Simulation summary

At the r²SCAN with HSE06 band edges level, a Sn-on-Li antisite defect in wurtz-stannite Li2CdSnS4 (in the growth limit that most favours this defect) shows a formation energy with Fermi level in mid gap of 0.86 eV.
According to r²SCAN+rVV10 with HSE06 band edges, F substituting for Te in Cu3Ga3Te4Se2 (C2) (Wyckoff 4c, x = 0.08, y = 0.75, z = 0.09, in the chemical potential limit that most favors the defect) has a formation energy with Fermi level in mid gap of 1.93 eV.
According to r²SCAN with HSE06 band edges, a missing Zn atom in ordered Hg0.5Zn0.5S (P-4m2) (in the growth limit that most favours this defect) (remark: further charges may be stable) has a formation energy with Fermi level in mid gap of 1.56 eV.
According to r²SCAN+rVV10 with HSE06 band edges, Al substituting for Hf in hafnium disulfide (HfS2) (R-3m) (in the growth limit that most favours this defect) has a formation energy with Fermi level in mid gap of 0.92 eV.
According to r²SCAN with HSE06 band edges, Pr on Lu's site in M'-LuTaO4 (P2/c) (in the growth that favours it most) has a formation energy with Fermi level in mid gap of 0.27 eV.
According to r²SCAN+rVV10 with HSE06 band edges, Li substituting for Cd in Cd4TeSeS2 (I-42m) (in the growth limit that most favours this defect) has a formation energy with Fermi level in mid gap of 0.57 eV.
According to r²SCAN with HSE06 band edges, a H interstitial defect in gallium arsenide (GaAs) (in the growth limit that most favours this defect) has a formation energy with Fermi level in mid gap of 2.16 eV.
At the r²SCAN with HSE06 band edges level, a H interstitial defect in CsNbB2O6 (Pmn21) (in the growth limit that most favours this defect) shows a formation energy with Fermi level in mid gap of -0.12 eV.
At the r²SCAN with HSE06 band edges level, Se substituting for As in skutterudite iridium triarsenide (in the growth limit that most favours this defect) (remark: further charges may be stable) shows a formation energy with Fermi level in mid gap of 0.62 eV.
According to r²SCAN+rVV10 with HSE06 band edges, F substituting for O in tungsten oxytetrabromide (WOBr4) (I4) (equilibrated with the crystal's decomposition phases) (remark: further charges may be stable) has a formation energy with Fermi level in mid gap of -0.83 eV.
According to r²SCAN+rVV10 with HSE06 band edges, F substituting for O in TiSnO3 (P21/m) (site 2e, (x, y, z) = (0.81, 0.25, 0.33), μ limit with the lowest defect E_form) has a formation energy with Fermi level in mid gap of 0.17 eV.
According to r²SCAN+rVV10 with HSE06 band edges, K substituting for Ba in BaB2Se4 (Cccm) (in the growth limit that most favours this defect) (remark: further charges may be stable) has a formation energy with Fermi level in mid gap of -0.07 eV.